{"formula": "AlAgBa", "sg": "P4/nmm, no. 129", "xc": "DFT-HSE06", "volume of the conventional unit cell [Å³]": 181.6, "number of atoms in the cell": 6, "volume per atom [Å³]": 30.27}
{"formula": "Fe₂AgRbCl₈", "sg": "C2/m, no. 12", "xc": "r2SCAN+U+rVV10", "volume of the conventional unit cell (Z = 2) [Å³]": 679.0}
{"formula": "Ti2NbO6", "sg": "P-31m", "xc": "r2SCAN+rVV10", "volume of the conventional unit cell (9 atoms) [Å³]": 95.22}
{"formula": "InSr₃O", "sg": "Pm3̄m, no. 221", "xc": "DFT-PBEsol", "volume of the conventional unit cell (Z = 1) [Å³]": 136.7}